Computed values

Formula, Symmetry, System, Theory, Remark, Result
scheelite ZrGeO4(001) with a cubic LuPd(100) overlayer, -, -, r2SCAN+rVV10, this method failed a lab check: work of separation, W_sep 3.68 J m-2
Al2GaN3, Cc, nitrogen antisite on the gallium site, r2SCAN with HSE06 band edges, -, (−/2−) charge transition level above the VBM 4.10 eV; (−/2−) charge transition level below the CBM 0.47 eV
GeInIr, P4/nmm, -, r2SCAN, -, unscreened plasma frequency 6.21 eV; rms Fermi velocity ⟨v_F²⟩^(1/2) 8.08 ×10⁵ m/s; ρλ 10.8 ×10⁻¹⁶ Ω m²; minimum plasma frequency 5.42 eV; largest principal plasma frequency 6.57 eV; ρ × λ (best axis) 9.79 ×10⁻¹⁶ Ω m²
Ge6Ru7Y4, Im-3m, -, r2SCAN, -, absorption cross section per unit volume of a small sphere in water from 400 to 700 nm 12 μm²/μm³; absorption cross section per unit volume of a small sphere in water from 700 to 1350 nm 4.4 μm²/μm³
InMgScSn, Pmmm, -, r2SCAN, -, Bader volume averaged over Sc sites 13.5 Å3; Bader volume averaged over Mg sites 7.5 Å3; Bader volume averaged over In sites 32.1 Å3; Bader volume averaged over Sn sites 35.5 Å3
N4WZn3, I-42m, -, r2SCAN, -, rms atomic displacement of zinc per Cartesian direction at 0 K 0.042 Å; rms atomic displacement of tungsten per Cartesian direction at 0 K 0.026 Å; rms atomic displacement of nitrogen per Cartesian direction at 0 K 0.052 Å
NbO4Ti, C2/m, -, r2SCAN+U, -, EFG Vzz (Ti) 7.94 ×10²¹ V/m²; asymmetry parameter of the electric field gradient at Ti 0.26; magnitude of CQ(Ti) 47.4 MHz; highest NQR transition frequency for Ti 10.1 MHz; EFG Vzz (Nb) 2.74 ×10²¹ V/m²; asymmetry parameter of the electric field gradient at Nb 0.89
BH4Na, P4_2/nmc, "substitutional germanium impurity at the boron site, chemical potentials set by the host's decomposition products", r2SCAN with HSE06 band edges, -, ΔEf(q = +1) with the Fermi energy at the VBM -1.20 eV; ΔEf(q = 0) with the Fermi energy at the VBM 3.97 eV; ΔEf(q = -1) with the Fermi energy at the VBM 8.89 eV
Al5Co4Ru, P4/mmm, -, PBEsol, -, ΔHf -0.6 eV atom⁻¹
BLi3O3, P2_1/c, substitutional germanium impurity at the boron site, HSE06, further charges may be stable, (+/−) charge transition level above the VBM 4.05 eV; (+/−) charge transition level below the CBM 3.22 eV
Fe3Ge2Mg3Sn, Pmmn, "double counting: fixed, bands: pbesol, kelvin: 600", "PBEsol+DMFT at 600 K with a fixed double counting, paramagnetic", -, DMFT-calculated electronic gap of the paramagnet 0.0 eV; DMFT mass renormalization 4.17; DMFT Sommerfeld coefficient per mole of formula units 113.9 mJ/(mol K²); largest long-lived local moment along one axis in paramagnetic DMFT 1.73 μB; maximum instantaneous local moment along a single axis (DMFT) 2.28 μB
CuMgP, P-62m, -, LDA, -, electronic DOS in a window of about ±0.2 eV centered on the Fermi energy 0.039 states/eV per atom